{"formula": "LiTlFe2Br8", "sg": "C2/m, no. 12", "xc": "r²SCAN+U+rVV10 shifted to the HSE06 gap", "direct absorption onset at α = 1 μm⁻¹ [eV]": 2.82, "calculated optical absorption onset relative to E_g [eV]": 0.10, "direct absorption onset at α = 10 μm⁻¹ [eV]": 2.93, "optical absorption coefficient for vertical transitions at a wavelength of 589 nm [per μm]": 0.00, "maximum theoretical PV efficiency for a 0.5-micrometer-thick absorber (direct absorption only) [%]": 6.7}
{"formula": "SrAgTaS4", "sg": "P21/m", "xc": "r²SCAN+rVV10 shifted to the HSE06 gap", "direct absorption onset at α = 1 μm⁻¹ [eV]": 3.19, "calculated optical absorption onset relative to E_g [eV]": 0.31, "direct absorption onset at α = 10 μm⁻¹ [eV]": 3.32, "optical absorption coefficient for vertical transitions at a wavelength of 589 nm [per μm]": 0.00, "maximum theoretical PV efficiency for a 0.5-micrometer-thick absorber (direct absorption only) [%]": 2.6}
{"formula": "Ca5Al2Ge2N8", "sg": "Pbcn, no. 60", "xc": "r²SCAN shifted to the HSE06 gap", "direct absorption onset at α = 1 μm⁻¹ [eV]": 3.83, "calculated optical absorption onset relative to E_g [eV]": 0.27, "direct absorption onset at α = 10 μm⁻¹ [eV]": 4.49, "optical absorption coefficient for vertical transitions at a wavelength of 589 nm [per μm]": 0.00, "maximum theoretical PV efficiency for a 0.5-micrometer-thick absorber (direct absorption only) [%]": 0.3}
{"formula": "Li6MgO4", "sg": "P4_2/nmc, no. 137", "xc": "r²SCAN shifted to the HSE06 gap", "direct absorption onset at α = 1 μm⁻¹ [eV]": 6.32, "calculated optical absorption onset relative to E_g [eV]": 0.01, "direct absorption onset at α = 10 μm⁻¹ [eV]": 6.62, "optical absorption coefficient for vertical transitions at a wavelength of 589 nm [per μm]": 0.00, "maximum theoretical PV efficiency for a 0.5-micrometer-thick absorber (direct absorption only) [%]": 0.0}
{"formula": "NaPbYF6", "sg": "P4_2nm, no. 102", "xc": "r²SCAN shifted to the HSE06 gap", "direct absorption onset at α = 1 μm⁻¹ [eV]": 6.59, "calculated optical absorption onset relative to E_g [eV]": 0.00, "direct absorption onset at α = 10 μm⁻¹ [eV]": 6.62, "optical absorption coefficient for vertical transitions at a wavelength of 589 nm [per μm]": 0.00, "maximum theoretical PV efficiency for a 0.5-micrometer-thick absorber (direct absorption only) [%]": 0.0}
{"formula": "Na3LiCoTeO6", "sg": "C2, no. 5", "xc": "r²SCAN+U shifted to the HSE06 gap", "direct absorption onset at α = 1 μm⁻¹ [eV]": 4.19, "calculated optical absorption onset relative to E_g [eV]": 0.77, "direct absorption onset at α = 10 μm⁻¹ [eV]": 5.16, "optical absorption coefficient for vertical transitions at a wavelength of 589 nm [per μm]": 0.00, "maximum theoretical PV efficiency for a 0.5-micrometer-thick absorber (direct absorption only) [%]": 0.1}
{"formula": "Sr2CoTeO6", "sg": "P2_1/c, no. 14", "xc": "r²SCAN+U shifted to the HSE06 gap", "direct absorption onset at α = 1 μm⁻¹ [eV]": 4.21, "calculated optical absorption onset relative to E_g [eV]": 0.96, "direct absorption onset at α = 10 μm⁻¹ [eV]": 4.79, "optical absorption coefficient for vertical transitions at a wavelength of 589 nm [per μm]": 0.00, "maximum theoretical PV efficiency for a 0.5-micrometer-thick absorber (direct absorption only) [%]": 0.2}
{"formula": "SrFeF5", "sg": "Immm, no. 71", "xc": "r²SCAN+U shifted to the HSE06 gap", "direct absorption onset at α = 1 μm⁻¹ [eV]": 5.83, "calculated optical absorption onset relative to E_g [eV]": 0.83, "direct absorption onset at α = 10 μm⁻¹ [eV]": 6.27, "optical absorption coefficient for vertical transitions at a wavelength of 589 nm [per μm]": 0.00, "maximum theoretical PV efficiency for a 0.5-micrometer-thick absorber (direct absorption only) [%]": 0.0}
{"formula": "Mg2Al3MoS8", "sg": "R-3m, no. 166", "xc": "r²SCAN shifted to the HSE06 gap", "direct absorption onset at α = 1 μm⁻¹ [eV]": 3.02, "calculated optical absorption onset relative to E_g [eV]": 0.27, "direct absorption onset at α = 10 μm⁻¹ [eV]": 3.22, "optical absorption coefficient for vertical transitions at a wavelength of 589 nm [per μm]": 0.00, "maximum theoretical PV efficiency for a 0.5-micrometer-thick absorber (direct absorption only) [%]": 4.5}
{"formula": "MnSO4", "sg": "P-1", "xc": "r²SCAN+U shifted to the HSE06 gap", "direct absorption onset at α = 1 μm⁻¹ [eV]": 5.53, "calculated optical absorption onset relative to E_g [eV]": 1.13, "direct absorption onset at α = 10 μm⁻¹ [eV]": 6.60, "optical absorption coefficient for vertical transitions at a wavelength of 589 nm [per μm]": 0.00, "maximum theoretical PV efficiency for a 0.5-micrometer-thick absorber (direct absorption only) [%]": 0.0}
{"formula": "CaV(CO3)2", "sg": "R-3, no. 148", "xc": "r²SCAN+U shifted to the HSE06 gap", "direct absorption onset at α = 1 μm⁻¹ [eV]": 3.91, "calculated optical absorption onset relative to E_g [eV]": 0.11, "direct absorption onset at α = 10 μm⁻¹ [eV]": 6.21, "optical absorption coefficient for vertical transitions at a wavelength of 589 nm [per μm]": 0.00, "maximum theoretical PV efficiency for a 0.5-micrometer-thick absorber (direct absorption only) [%]": 0.1}
{"formula": "MgFeVMo3O14", "sg": "P2_1, no. 4", "xc": "r²SCAN+U shifted to the HSE06 gap", "direct absorption onset at α = 1 μm⁻¹ [eV]": 3.87, "calculated optical absorption onset relative to E_g [eV]": 0.16, "direct absorption onset at α = 10 μm⁻¹ [eV]": 4.11, "optical absorption coefficient for vertical transitions at a wavelength of 589 nm [per μm]": 0.00, "maximum theoretical PV efficiency for a 0.5-micrometer-thick absorber (direct absorption only) [%]": 0.2}
{"formula": "Ge2OF2", "sg": "C2/m, no. 12", "xc": "r²SCAN+rVV10 shifted to the HSE06 gap", "direct absorption onset at α = 1 μm⁻¹ [eV]": 4.39, "calculated optical absorption onset relative to E_g [eV]": 0.20, "direct absorption onset at α = 10 μm⁻¹ [eV]": 4.74, "optical absorption coefficient for vertical transitions at a wavelength of 589 nm [per μm]": 0.00, "maximum theoretical PV efficiency for a 0.5-micrometer-thick absorber (direct absorption only) [%]": 0.0}
{"formula": "Ba2Ca(VO)2(PO4)4", "sg": "Pc, no. 7", "xc": "r²SCAN shifted to the HSE06 gap", "direct absorption onset at α = 1 μm⁻¹ [eV]": 3.33, "calculated optical absorption onset relative to E_g [eV]": 0.05, "direct absorption onset at α = 10 μm⁻¹ [eV]": 3.53, "optical absorption coefficient for vertical transitions at a wavelength of 589 nm [per μm]": 0.00, "maximum theoretical PV efficiency for a 0.5-micrometer-thick absorber (direct absorption only) [%]": 1.8}
{"formula": "SrMn3Br8", "sg": "R-3m", "xc": "r²SCAN+U+rVV10 shifted to the HSE06 gap", "direct absorption onset at α = 1 μm⁻¹ [eV]": 5.02, "calculated optical absorption onset relative to E_g [eV]": 0.54, "direct absorption onset at α = 10 μm⁻¹ [eV]": 5.54, "optical absorption coefficient for vertical transitions at a wavelength of 589 nm [per μm]": 0.00, "maximum theoretical PV efficiency for a 0.5-micrometer-thick absorber (direct absorption only) [%]": 0.0}
{"formula": "CsRbGeSeS2", "sg": "C2/m", "xc": "r²SCAN+rVV10 shifted to the HSE06 gap", "direct absorption onset at α = 1 μm⁻¹ [eV]": 3.47, "calculated optical absorption onset relative to E_g [eV]": 0.40, "direct absorption onset at α = 10 μm⁻¹ [eV]": 4.01, "optical absorption coefficient for vertical transitions at a wavelength of 589 nm [per μm]": 0.00, "maximum theoretical PV efficiency for a 0.5-micrometer-thick absorber (direct absorption only) [%]": 1.3}